Simulation summary

| Crystal | Theory | Remark | Result |
|---|---|---|---|
| molybdenum-tungsten glass (57 at.% Mo and 43 at.% W) | DFT (r2SCAN) | a learned potential made the glass; some cells are partly ordered | vibrational specific heat (harmonic, T = 100 K) 0.125 J g⁻¹ K⁻¹; vibrational specific heat (harmonic, T = 150 K) 0.154 J g⁻¹ K⁻¹; vibrational specific heat (harmonic, T = 200 K) 0.167 J g⁻¹ K⁻¹; vibrational specific heat (harmonic, T = 250 K) 0.173 J g⁻¹ K⁻¹; vibrational specific heat (harmonic, T = 300 K) 0.177 J g⁻¹ K⁻¹; vibrational specific heat (harmonic, T = 400 K) 0.181 J g⁻¹ K⁻¹ |
| Al₂₃.₄La₁₃.₃Ta₂.₃O₆₀.₉ glass | r2SCAN+rVV10 | a learned potential made the glass | vibrational specific heat (harmonic, T = 500 K) 0.558 J g⁻¹ K⁻¹; vibrational specific heat (harmonic, T = 600 K) 0.581 J g⁻¹ K⁻¹ |
| amorphous Fe68Si16Zr16 | DFT (r2SCAN) | a learned potential made the glass | vibrational specific heat (harmonic, T = 100 K) 0.236 J g⁻¹ K⁻¹; vibrational specific heat (harmonic, T = 150 K) 0.317 J g⁻¹ K⁻¹; vibrational specific heat (harmonic, T = 200 K) 0.360 J g⁻¹ K⁻¹; vibrational specific heat (harmonic, T = 250 K) 0.384 J g⁻¹ K⁻¹; vibrational specific heat (harmonic, T = 300 K) 0.399 J g⁻¹ K⁻¹; vibrational specific heat (harmonic, T = 400 K) 0.415 J g⁻¹ K⁻¹ |
| La₂₄.₉Al₁₁.₈Ba₄.₁O₅₉.₂ glass | r2SCAN+rVV10 | a learned potential made the glass | vibrational specific heat (harmonic, T = 100 K) 0.185 J g⁻¹ K⁻¹; vibrational specific heat (harmonic, T = 150 K) 0.259 J g⁻¹ K⁻¹; vibrational specific heat (harmonic, T = 200 K) 0.312 J g⁻¹ K⁻¹; vibrational specific heat (harmonic, T = 250 K) 0.349 J g⁻¹ K⁻¹; vibrational specific heat (harmonic, T = 300 K) 0.376 J g⁻¹ K⁻¹; vibrational specific heat (harmonic, T = 400 K) 0.410 J g⁻¹ K⁻¹ |
| germanium-selenium-sulfur glass (26 at.% Ge, 61 at.% Se and 13 at.% S) | r2SCAN+rVV10 | a learned potential made the glass | vibrational specific heat (harmonic, T = 500 K) 0.341 J g⁻¹ K⁻¹; vibrational specific heat (harmonic, T = 600 K) 0.344 J g⁻¹ K⁻¹ |
| Ti₂₉.₃Pb₆O₆₄.₇ glass | r2SCAN+rVV10 | a learned potential made the glass | vibrational specific heat (harmonic, T = 500 K) 0.599 J g⁻¹ K⁻¹; vibrational specific heat (harmonic, T = 600 K) 0.620 J g⁻¹ K⁻¹ |
| germanium-antimony-tellurium glass (34 at.% Ge, 34 at.% Sb and 32 at.% Te) | r2SCAN+rVV10 | a learned potential made the glass | vibrational specific heat (harmonic, T = 100 K) 0.181 J g⁻¹ K⁻¹; vibrational specific heat (harmonic, T = 150 K) 0.206 J g⁻¹ K⁻¹; vibrational specific heat (harmonic, T = 200 K) 0.217 J g⁻¹ K⁻¹; vibrational specific heat (harmonic, T = 250 K) 0.222 J g⁻¹ K⁻¹; vibrational specific heat (harmonic, T = 300 K) 0.226 J g⁻¹ K⁻¹; vibrational specific heat (harmonic, T = 400 K) 0.229 J g⁻¹ K⁻¹ |